{"compound": "MgVO₃", "space_group": "No. 63", "system": "Na-on-Mg substitution, on 1 of 6 sublattice sites", "method": "mBEEF", "total magnetization of the cell [Bohr magnetons]": 5, "largest on-site spin moment [Bohr magnetons]": 1.010}
{"compound": "Mg3ZnO4", "space_group": "R3m", "system": "N substituting for O (site 1 of 8), 4.17% N", "method": "LDA", "total magnetization of the cell [Bohr magnetons]": 1, "largest on-site spin moment [Bohr magnetons]": 0.473}
{"compound": "rock-salt tin(II) selenide", "system": "Cr-on-Sn substitution, on 1 of 16 sublattice sites", "method": "r2SCAN", "total magnetization of the cell [Bohr magnetons]": 4, "largest on-site spin moment [Bohr magnetons]": 3.989}
{"compound": "MgY₂HfO₆", "space_group": "No. 14", "system": "neutral Y-site vacancy, 40-atom supercell", "method": "HLE16", "total magnetization of the cell [Bohr magnetons]": 3.001, "largest on-site spin moment [Bohr magnetons]": 0.752}
{"compound": "FeZnO₃", "space_group": "No. 148", "system": "Ga-on-Zn substitution, on 1 of 8 sublattice sites", "method": "r2SCAN+rVV10", "total magnetization of the cell [Bohr magnetons]": 32.99}
{"compound": "Rb₂KAu₃Bi₂", "space_group": "No. 166", "system": "Te-on-Bi substitution, on 1 of 8 sublattice sites", "method": "r2SCAN", "remark": "doubtful", "total magnetization of the cell [Bohr magnetons]": 0.250, "largest on-site spin moment [Bohr magnetons]": 0.029}
{"compound": "sodium hydrogen fluoride (NaHF₂)", "space_group": "No. 58", "system": "neutral Na-site vacancy, 32-atom supercell", "method": "LDA", "total magnetization of the cell [Bohr magnetons]": 1, "largest on-site spin moment [Bohr magnetons]": 0.134}
{"compound": "andalusite (Al₂SiO₅)", "system": "Li-on-Si substitution, on 1 of 4 sublattice sites", "method": "PBEsol", "total magnetization of the cell [Bohr magnetons]": 3, "largest on-site spin moment [Bohr magnetons]": 0.513}
{"compound": "Na₃PoF", "space_group": "No. 221", "system": "neutral F-site vacancy, 40-atom supercell", "method": "PBEsol", "remark": "doubtful: the moment doesn't fit the electron count, so bands are partly filled on this k-mesh", "total magnetization of the cell [Bohr magnetons]": 0.750, "largest on-site spin moment [Bohr magnetons]": 0.011}
{"compound": "monoclinic hafnium dioxide", "space_group": "No. 14", "system": "Mg-on-Hf substitution, on 1 of 8 sublattice sites", "method": "mBEEF", "total magnetization of the cell [Bohr magnetons]": 2, "largest on-site spin moment [Bohr magnetons]": 0.574}
{"compound": "ZnN₆", "space_group": "No. 5", "system": "F-on-N substitution (site 4 of 8), dopant: F, 8.33%", "method": "optPBE-vdW", "total magnetization of the cell [Bohr magnetons]": 2, "largest on-site spin moment [Bohr magnetons]": 0.634}
{"compound": "15R-zinc(II) sulfide", "system": "C-on-S substitution (site 4 of 5), dopant: C, 20%", "method": "PBEsol", "remark": "doubtful: the moment doesn't fit the electron count, so bands are partly filled on this k-mesh", "total magnetization of the cell [Bohr magnetons]": 0.546, "largest on-site spin moment [Bohr magnetons]": 0.216}
{"compound": "Cd₂SnSe₄", "space_group": "No. 82", "system": "Cr-on-Sn substitution, on 1 of 5 sublattice sites", "method": "PBEsol", "total magnetization of the cell [Bohr magnetons]": 2, "largest on-site spin moment [Bohr magnetons]": 1.942}
{"compound": "In₃As₂Sb", "space_group": "No. 186", "system": "neutral Sb-site vacancy, 36-atom supercell", "method": "r2SCAN", "remark": "doubtful: the moment doesn't fit the electron count, so bands are partly filled on this k-mesh", "total magnetization of the cell [Bohr magnetons]": 0.753, "largest on-site spin moment [Bohr magnetons]": 0.074}
{"compound": "MnB2TiO6", "space_group": "R-3", "system": "Al substituting for B, 7.14% Al", "method": "PBEsol", "total magnetization of the cell [Bohr magnetons]": 35, "largest on-site spin moment [Bohr magnetons]": 4.202}
{"compound": "As2SSe2", "space_group": "C2/m", "system": "Cl substituting for Se (3-fold site), 1 in 12", "method": "LDA", "remark": "doubtful: the moment doesn't fit the electron count, so bands are partly filled on this k-mesh", "total magnetization of the cell [Bohr magnetons]": 0.610, "largest on-site spin moment [Bohr magnetons]": 0.065}
{"compound": "Ga₃AlP₂Sb₂", "space_group": "No. 5", "system": "neutral Ga-on-Sb antisite, 32-atom supercell", "method": "PBEsol", "remark": "doubtful", "total magnetization of the cell [Bohr magnetons]": 0.214, "largest on-site spin moment [Bohr magnetons]": 0.028}
{"compound": "CsCaSbCl₆", "space_group": "No. 149", "system": "Pb-on-Sb substitution, dopant: Pb, 25%", "method": "PBEsol", "total magnetization of the cell [Bohr magnetons]": 1, "largest on-site spin moment [Bohr magnetons]": 0.197}
{"compound": "CsAgZrF6", "space_group": "P312", "system": "neutral Cs vacancy, 54-atom cell", "method": "N12", "total magnetization of the cell [Bohr magnetons]": 1, "largest on-site spin moment [Bohr magnetons]": 0.125}
{"compound": "vanadium monoselenide (VSe)", "space_group": "No. 63", "system": "Co-on-vanadium substitution, on 1 of 16 sublattice sites", "method": "mBEEF", "total magnetization of the cell [Bohr magnetons]": 0.000, "largest on-site spin moment [Bohr magnetons]": 2.543}
{"compound": "chalcopyrite silver aluminium telluride", "system": "Cr-on-Al substitution, on 1 of 10 sublattice sites", "method": "AM05", "total magnetization of the cell [Bohr magnetons]": 3, "largest on-site spin moment [Bohr magnetons]": 3.626}
{"compound": "CsCdZn₃As₃", "space_group": "No. 25", "system": "neutral interstitial Zn, 32-atom supercell", "method": "r2SCAN", "remark": "doubtful", "total magnetization of the cell [Bohr magnetons]": 0.296, "largest on-site spin moment [Bohr magnetons]": 0.071}
{"compound": "CsKO₂", "space_group": "No. 15", "system": "Ca-on-K substitution, on 1 of 8 sublattice sites", "method": "PBEsol", "total magnetization of the cell [Bohr magnetons]": 1, "largest on-site spin moment [Bohr magnetons]": 0.038}
{"compound": "TaMoReS₆", "system": "neutral Mo-on-S antisite (next to 1 Re and 2 Ta) in a sheet, 27-atom supercell", "method": "r2SCAN+rVV10", "total magnetization of the cell [Bohr magnetons]": 2, "largest on-site spin moment [Bohr magnetons]": 1.857}